- Sn<sub>2</sub>CdO<sub>2</sub>I<sub>2</sub> [C2/m, #12]: rVV10 lowest zone-centre optic mode frequency (negative when imaginary) 43.73 cm⁻¹
- Mg<sub>2</sub>Pd<sub>3</sub>In [R-3m, #166]: HSE lowest zone-centre optic mode frequency (negative when imaginary) -37.17 cm⁻¹
- LiMg<sub>2</sub>AlTe<sub>4</sub> [I-42m, #121], at 1.5 GPa: r²SCAN lowest zone-centre optic mode frequency (negative when imaginary) 52.33 cm⁻¹, mean high-frequency relative permittivity 5.268, n<sub>∞</sub> (orientational average) 2.295, optical anisotropy Δn (n<sub>e</sub> − n<sub>o</sub>) 0.025
- CsRbLi4BiSb [Pmm2], at 4 GPa: PET-OMat-S (machine-learned potential) lowest zone-centre optic mode frequency (negative when imaginary) 45.78 cm⁻¹
- Mg2GaPN4 [Pmn21]: GGA-PBEsol lowest zone-centre optic mode frequency (negative when imaginary) 148.6 cm⁻¹, mean high-frequency relative permittivity 4.726, n<sub>∞</sub> (orientational average) 2.174
- Si<sub>5</sub>C [P3m1, #156], at 4 GPa: r²SCAN lowest zone-centre optic mode frequency (negative when imaginary) 104.0 cm⁻¹
- silver(III) oxide [Fdd2, #43]: r²SCAN lowest zone-centre optic mode frequency (negative when imaginary) 107.8 cm⁻¹, κ<sub>l</sub>,avg (300 K) 24.35 W m⁻¹ K⁻¹, mean κ<sub>lat</sub> of the monoisotopic crystal at T = 300 K 24.78 W m⁻¹ K⁻¹
- ordered Rb<sub>0.5</sub>K<sub>1.5</sub>NaP [P3m1, #156], on the lattice of RbK3Na2As2: GGA-PBEsol lowest zone-centre optic mode frequency (negative when imaginary) 58.01 cm⁻¹
- NiAuIn<sub>4</sub> [P4/mmm, #123]: SevenNet-0 (machine-learned potential) lowest zone-centre optic mode frequency (negative when imaginary) 54.22 cm⁻¹
- Li2ZnCl2Br2 [Cmmm]: r²SCAN lowest zone-centre optic mode frequency (negative when imaginary) 64.72 cm⁻¹, mean high-frequency relative permittivity 3.306, n<sub>∞</sub> (orientational average) 1.818
- KLi<sub>2</sub>F<sub>3</sub> [Immm, #71], -1.6% biaxial strain in the (010) plane: HISS lowest zone-centre optic mode frequency (negative when imaginary) 118.9 cm⁻¹
- ScTlGeCl<sub>6</sub> [P312, #149]: PET-OMat-S (machine-learned potential) lowest zone-centre optic mode frequency (negative when imaginary) 24.85 cm⁻¹
- LaNi<sub>2</sub>In [R-3m, #166]: HSE lowest zone-centre optic mode frequency (negative when imaginary) 91.17 cm⁻¹
- Heusler TiCo2Sn [Fm-3m]: GGA-PBEsol lowest zone-centre optic mode frequency (negative when imaginary) 201.4 cm⁻¹
- ordered Mg<sub>0.5</sub>Cd<sub>0.25</sub>Zn<sub>0.25</sub>Se [P-4m2, #115], +2% biaxial strain in the (110) plane, other dimensions held: GGA-PBEsol lowest zone-centre optic mode frequency (negative when imaginary) 42.28 cm⁻¹, mean high-frequency relative permittivity 6.031, n<sub>∞</sub> (orientational average) 2.456
- Ba<sub>2</sub>In<sub>3</sub>Sn [Cm, #8]: PET-OMAD-S (machine-learned potential) (remark: doubtful: it relaxed to a cell whose proportions differ from the given one's by over 8%) lowest zone-centre optic mode frequency (negative when imaginary) 56.16 cm⁻¹